With LDA, we obtain for sederholmite (nickel selenide) a conventional cell volume of 57.29 Å³, a number of atoms in the cell of 4 and a volume per atom of 14.32 Å³.
With MACE-MPA-0 (machine-learned potential), we obtain for RuNi2Co3 (space group P3m1, #156) a conventional cell volume (6 atoms) of 69.16 Å³ and a volume per atom of 11.53 Å³.
With HSE06, we obtain for Y4In3GaSe2 (space group Pm, #6) a conventional cell volume of 249.4 Å³, a number of formula units Z of 1 and a volume per atom of 24.94 Å³.
With MACE-MPA-0 (machine-learned potential), we obtain for trichromium silicide (space group Fm-3m, #225) a conventional cell volume of 181.7 Å³ and a number of formula units Z of 4.
Calculations on chalcopyrite cadmium tin arsenide with HSE06+D3 yield a conventional cell volume (16 atoms) of 434.1 Å³ and a volume per atom of 27.13 Å³.
Calculations on Ca4BiTe2Br (space group I4/mmm, #139) with rVV10 yield a conventional cell volume (16 atoms) of 522.0 Å³.
With r2SCAN, we obtain for NaAuS (space group Fddd, #70) a conventional cell volume (48 atoms) of 1092 Å³ and a volume per atom of 22.74 Å³.
Calculations on chalcopyrite CuBS2 with r2SCAN yield a conventional cell volume (Z = 4) of 224.8 Å³.
Calculations on Mg2Cd2S3Se (space group P4/mmm, #123) with AM05 yield a conventional cell volume of 158.5 Å³ and a number of atoms in the cell of 8.
Calculations on CdCuTeF (space group P4/nmm) with LDA yield a conventional cell volume of 134.7 Å³ and a number of atoms in the cell of 8.
With HSE06, we obtain for Ca2NdNbO6 (space group Pc, #7) a conventional cell volume (Z = 2) of 267.6 Å³.
Calculations on CuGaSi2P4 (space group I-4, #82) with HSE06 yield a conventional cell volume of 295.7 Å³ and a number of atoms in the cell of 16.